Simulation summary

[PET-OMat-S (machine-learned potential)] Hg2 Mg1 Te3 (Imm2, No. 44): unit cell volume = 432.6 Å³, number of atoms in the cell = 12
[DFT-PBE] Pd1 Si2 Ti1 (P21/m, No. 11): volume of the unit cell (Z = 2) = 121.3 Å³
[DFT (LDA)] Se2 Zr1 (P21/c, No. 14): unit-cell volume (Z = 4) = 266.4 Å³
[r2SCAN+rVV10] ordered Sr1.75Ca0.25P (R3m, No. 160): unit-cell volume (hexagonal axes, 36 atoms) = 1484 Å³
[hybrid DFT (HSE06)] Fe5 Ir1 (Cmmm, No. 65): cell volume V (12 atoms) = 154.0 Å³
[GFN1-xTB (tight binding)] C1 Ge3 Si4 (P-43m, No. 215): unit cell volume (8 atoms) = 155.9 Å³, volume per atom = 19.49 Å³
[DFT-PBEsol] CaMg2Rh (Pnma): unit-cell volume (16 atoms) = 342.3 Å³
[DFT (r2SCAN)] Co2 Fe1 (P-3m1, No. 164): unit cell volume = 67.50 Å³, number of atoms in the cell = 6
[r2SCAN+rVV10] Au1 In1 P2 (C2221, No. 20): unit cell volume = 446.6 Å³, number of atoms in the cell = 16
[MACE-MPA-0 (machine-learned potential)] Al1 Mn1 Si1 (P4/nmm, No. 129): cell volume (Z = 2) = 84.05 Å³, volume per atom = 14.01 Å³
[optB86b-vdW] rutile CrO2: unit cell volume (Z = 2) = 56.70 Å³
[r2SCAN+U] NiFe2O4 (C2/m): conventional cell volume (Z = 10) = 725.9 Å³
[LAK] C5 Hf2 Ti2 W1 (R3m, No. 160): cell volume (hexagonal axes) = 337.9 Å³, number of atoms in the cell = 30
[hybrid DFT (HSE06)] B2 Cr3 V1 (Fmm2, No. 42): cell volume (Z = 4) = 224.4 Å³
[HSEsol] Bi1 Mg2 O6 V1 (Pnma, No. 62): unit cell volume = 514.8 Å³, number of formula units Z = 4
[OFR2] Hf1 La2 Pt4 Sc2 Zr1 (C222, No. 21): cell volume V = 450.9 Å³, number of formula units Z = 2
[DFT-PBE] Lu6Mn15Fe8 (Fm-3m): cell volume V (116 atoms) = 1626 Å³
[r2SCAN+rVV10] Cd2 Mg2 Se1 Te3 (Cm, No. 8): volume of the conventional unit cell = 512.8 Å³, number of atoms in the cell = 16
[DFT-PBEsol] Hf1 N3 Ti1 Zr1 (Imm2, No. 44): unit cell volume (12 atoms) = 130.9 Å³
[DFT (r2SCAN)] Nb4Rh17Te4 (Cm): cell volume V (Z = 2) = 856.5 Å³
[DFT (r2SCAN)] Ag2 Cu3 Pt1 (Pmmm, No. 47): unit cell volume = 84.86 Å³, number of formula units Z = 1, volume per atom = 14.14 Å³
[r2SCAN+rVV10] Cu2S (P43212): unit cell volume (12 atoms) = 172.2 Å³, volume per atom = 14.35 Å³
[PET-OMAD-S (machine-learned potential)] Nb4Zn3 (P6/mmm): volume of the conventional unit cell (7 atoms) = 110.1 Å³
[DFT (r2SCAN)] wurtzstannite Cu2HgGeS4: cell volume = 318.6 Å³, number of formula units Z = 2